First-principles data

AgSrP (space group P6<sub>3</sub>/mmc, No. 194), (10-11)-oriented surface, terminated by a half-occupied layer of Sr, with Ag beneath; r2SCAN meta-GGA; bulk CBM minus lowest unoccupied surface-state energy: 0.15 eV; isotropic part of the surface stress tensor (positive for tension): 0.0 N/m
chalcopyrite GaAs<sub>0.5</sub>P<sub>0.5</sub>, (110)-oriented surface, Ga<sub>2</sub>AsP-terminated, with Ga<sub>2</sub>AsP beneath; r2SCAN meta-GGA; bulk CBM minus lowest unoccupied surface-state energy: 0.41 eV; isotropic part of the surface stress tensor (positive for tension): 0.6 N/m
SnTiO<sub>3</sub> (space group P2<sub>1</sub>/m, No. 11), (100)-oriented surface, Sn-terminated, with O beneath; r2SCAN+rVV10; bulk CBM minus lowest unoccupied surface-state energy: 0.11 eV; isotropic part of the surface stress tensor (positive for tension): 0.0 N/m
La<sub>4</sub>As<sub>2</sub>O<sub>3</sub>S<sub>6</sub> (space group Iba2, No. 45), (110)-oriented surface, S-terminated, with As and S beneath; r2SCAN meta-GGA; bulk CBM minus lowest unoccupied surface-state energy: 0.50 eV; isotropic part of the surface stress tensor (positive for tension): 0.3 N/m
MgCo2(PO4)2 (space group P21/c), (010) surface, ending in CoO (out of CoO2) over PO, O (out of CoO2) and O; r2SCAN+U; bulk CBM minus lowest unoccupied surface-state energy: 2.11 eV; isotropic part of the surface stress tensor (positive for tension): 0.0 N/m
nickel selenite (space group Pnma, No. 62), (110)-oriented surface, terminated by a half-occupied layer of Se<sub>2</sub>O<sub>2</sub>, with O beneath; r2SCAN+U; bulk CBM minus lowest unoccupied surface-state energy: 0.53 eV; isotropic part of the surface stress tensor (positive for tension): 0.2 N/m